DFT results

Al2MgSiN4 (I-42m), calculated at 300 K by DFT (r2SCAN) -> a-axis phonon thermal conductivity κph 130 W/(m K), b-direction phonon thermal conductivity kph 130 W/(m K), c-axis phonon thermal conductivity kph 120 W/(m K)
Ni3B7O13I (F-43c), at 300 K by r²SCAN+U -> phononic part of the thermal conductivity 2.3 W/(m K), isotopically pure κph 2.4 W/(m K), lattice thermal conductivity at a grain size of 100 nm 2.3 W/(m K), thermal diffusivity due to phonons 0.94 mm²/s, heat capacity at constant volume (Cv) 2.48 MJ/(m³ K), anharmonic phonon line width in % of frequency (heat-capacity-weighted average) 6.4
In3O2F5 (Pnma), calculated at 600 K by DFT (r2SCAN) -> a-axis phonon thermal conductivity κph 2.4 W/(m K), b-direction phonon thermal conductivity kph 1.6 W/(m K), c-axis phonon thermal conductivity kph 1.8 W/(m K)
TiYSi2O7 (C2), calculated at 600 K by r²SCAN+U -> phononic part of the thermal conductivity 3.8 W/(m K), isotopically pure κph 3.8 W/(m K), lattice thermal conductivity at a grain size of 100 nm 3.1 W/(m K), thermal diffusivity due to phonons 1.2 mm²/s, heat capacity at constant volume (Cv) 3.07 MJ/(m³ K), anharmonic phonon line width in % of frequency (heat-capacity-weighted average) 3.4
K2LiAlH6 (R-3m), at 300 K by DFT (r2SCAN) -> a-axis phonon thermal conductivity κph 5.1 W/(m K), b-direction phonon thermal conductivity kph 5.1 W/(m K), c-axis phonon thermal conductivity kph 4.5 W/(m K)
IrS2 (Pnma), calculated at 300 K by DFT (r2SCAN) -> phononic part of the thermal conductivity 25 W/(m K), isotopically pure κph 25 W/(m K), lattice thermal conductivity at a grain size of 100 nm 12 W/(m K), thermal diffusivity due to phonons 12 mm²/s, heat capacity at constant volume (Cv) 2.10 MJ/(m³ K), anharmonic phonon line width in % of frequency (heat-capacity-weighted average) 0.37
Ca2BaAs2 (P-3m1), calculated at 300 K by r²SCAN+rVV10 -> a-axis phonon thermal conductivity κph 3.7 W/(m K), b-direction phonon thermal conductivity kph 3.7 W/(m K), c-axis phonon thermal conductivity kph 3.0 W/(m K)
V3Mg2O8 (C2/m), calculated at 600 K by r²SCAN+U -> a-axis phonon thermal conductivity κph 3.0 W/(m K), b-direction phonon thermal conductivity kph 3.5 W/(m K), c-axis phonon thermal conductivity kph 4.6 W/(m K)
Ba3NiSn2O9 (P-3m1), at 300 K by r²SCAN+U -> a-axis phonon thermal conductivity κph 3.8 W/(m K), b-direction phonon thermal conductivity kph 3.8 W/(m K), c-axis phonon thermal conductivity kph 3.2 W/(m K)
Cd2MgSe3 (Imm2), calculated at 300 K by r²SCAN+rVV10 -> phononic part of the thermal conductivity 5.0 W/(m K), isotopically pure κph 5.1 W/(m K), lattice thermal conductivity at a grain size of 100 nm 2.5 W/(m K), thermal diffusivity due to phonons 3.5 mm²/s, heat capacity at constant volume (Cv) 1.43 MJ/(m³ K), anharmonic phonon line width in % of frequency (heat-capacity-weighted average) 1.8
VAs2O7 (P21), calculated at 300 K by r²SCAN+U -> phononic part of the thermal conductivity 2.9 W/(m K), isotopically pure κph 2.9 W/(m K), lattice thermal conductivity at a grain size of 100 nm 2.3 W/(m K), thermal diffusivity due to phonons 1.4 mm²/s, heat capacity at constant volume (Cv) 2.13 MJ/(m³ K), anharmonic phonon line width in % of frequency (heat-capacity-weighted average) 2.2
In4Se3 (Pnnm), calculated at 300 K by r²SCAN+rVV10 -> phononic part of the thermal conductivity 0.81 W/(m K), isotopically pure κph 0.81 W/(m K), lattice thermal conductivity at a grain size of 100 nm 0.61 W/(m K), thermal diffusivity due to phonons 0.56 mm²/s, heat capacity at constant volume (Cv) 1.45 MJ/(m³ K), anharmonic phonon line width in % of frequency (heat-capacity-weighted average) 3.6 [lab value: thermal conductivity = 1 W/(m K) (polycrystal, 298 K, spark plasma sintered, micron-sized grains)]